DFT results

Crystal	Space group	Method	Result
Zr6CoGe2	P-62m	DFT (r2SCAN)	stiffness matrix element C11 199 GPa; stiffness matrix element C12 71.9 GPa; stiffness matrix element C13 106 GPa; stiffness matrix element C33 144 GPa; stiffness matrix element C44 67.9 GPa
wolframite-type gallium tantalate	P2/c	DFT (r2SCAN)	stiffness matrix element C46 -8.6 GPa
triclinic Cu₃Cr₄(PO₄)₆	P1̄	r2SCAN+U	stiffness matrix element C45 -3.0 GPa; stiffness matrix element C46 0.2 GPa; stiffness matrix element C56 7.1 GPa
tetragonal Zr₄Fe₃Ru	P4/mmm	DFT (r2SCAN)	stiffness matrix element C11 291 GPa; stiffness matrix element C12 74.8 GPa; stiffness matrix element C13 70.9 GPa; stiffness matrix element C33 281 GPa; stiffness matrix element C44 43.5 GPa; stiffness matrix element C66 55.6 GPa
Co2PdPt2	C2/m	DFT (r2SCAN)	stiffness matrix element C44 98.2 GPa; stiffness matrix element C55 70.5 GPa; stiffness matrix element C66 102 GPa; stiffness matrix element C15 33.8 GPa; stiffness matrix element C25 3.8 GPa; stiffness matrix element C35 -31.5 GPa